C1b MnAuSb by DFT-r2SCAN -> Bader partial charge averaged over Mn sites 0.99 e, Bader partial charge averaged over Au sites -1.05 e, Bader partial charge averaged over Sb sites 0.06 e
KCu4Sb2 (space group R-3m) by DFT-r2SCAN -> Bader partial charge averaged over K sites 0.77 e, Bader partial charge averaged over Cu sites 0.01 e, Bader partial charge averaged over Sb sites -0.41 e
Pd₇Zn (space group Fm-3m, No. 225) by DFT-r2SCAN -> Bader partial charge averaged over Pd sites -0.09 e, Bader partial charge averaged over Zn sites 0.61 e
MgAgIn₁₄ (space group P4/mmm, No. 123) by DFT-r2SCAN -> Bader partial charge averaged over Mg sites 1.42 e, Bader partial charge averaged over Ag sites -0.24 e, Bader partial charge averaged over In sites -0.08 e
PaReAl₂ (space group P2₁/m, No. 11) by DFT-r2SCAN -> Bader partial charge averaged over Pa sites 1.20 e, Bader partial charge averaged over Re sites -3.32 e, Bader partial charge averaged over Al sites 1.06 e
Ra2SrPuO6 (space group P21/c) by r²SCAN+U -> Bader partial charge averaged over Ra sites 1.62 e, Bader partial charge averaged over Sr sites 1.59 e, Bader partial charge averaged over Pu sites 2.63 e, Bader partial charge averaged over O sites -1.25 e
CsTlTiCl₆ (space group P312, No. 149) by r²SCAN+rVV10 -> Bader partial charge averaged over Cs sites 0.90 e, Bader partial charge averaged over Tl sites 0.79 e, Bader partial charge averaged over Ti sites 2.12 e, Bader partial charge averaged over Cl sites -0.63 e
V₆FeRu (space group Cmmm, No. 65) by DFT-r2SCAN -> Bader partial charge averaged over V sites 0.46 e, Bader partial charge averaged over Fe sites -1.04 e, Bader partial charge averaged over Ru sites -1.72 e
EuPt₂H₆ (space group P4/mmm, No. 123) by DFT-r2SCAN -> Bader partial charge averaged over Eu sites 1.52 e, Bader partial charge averaged over Pt sites -0.24 e, Bader partial charge averaged over H sites -0.17 e
Mg₄Pd₂AgAu (space group R-3m, No. 166) by DFT-r2SCAN -> Bader partial charge averaged over Mg sites 1.59 e, Bader partial charge averaged over Pd sites -1.60 e, Bader partial charge averaged over Ag sites -1.26 e, Bader partial charge averaged over Au sites -1.91 e
Y₆BiSe₃S₂ (space group C2/m, No. 12) by DFT-r2SCAN -> Bader partial charge averaged over Y sites 1.69 e, Bader partial charge averaged over Bi sites -1.74 e, Bader partial charge averaged over Se sites -1.59 e, Bader partial charge averaged over S sites -1.83 e
K₂TeCl₄ (space group I4/mmm, No. 139) by r²SCAN+rVV10 -> Bader partial charge averaged over K sites 0.87 e, Bader partial charge averaged over Te sites 0.88 e, Bader partial charge averaged over Cl sites -0.65 e
La3PuO7 (space group Cmcm) by r²SCAN+U -> Bader partial charge averaged over La sites 2.15 e, Bader partial charge averaged over Pu sites 2.58 e, Bader partial charge averaged over O sites -1.29 e
PbMnPuO5 (space group P-1) by r²SCAN+U -> Bader partial charge averaged over Pb sites 1.42 e, Bader partial charge averaged over Mn sites 1.59 e, Bader partial charge averaged over Pu sites 2.66 e, Bader partial charge averaged over O sites -1.14 e
Ca₄DyO(BO₃)₃ (space group Cm, No. 8) by DFT-r2SCAN -> Bader partial charge averaged over Ca sites 1.61 e, Bader partial charge averaged over Dy sites 2.23 e, Bader partial charge averaged over B sites 2.40 e, Bader partial charge averaged over O sites -1.59 e
AlGeBr₅ (space group Cc, No. 9) by r²SCAN+rVV10 -> Bader partial charge averaged over Al sites 2.35 e, Bader partial charge averaged over Ge sites 1.02 e, Bader partial charge averaged over Br sites -0.67 e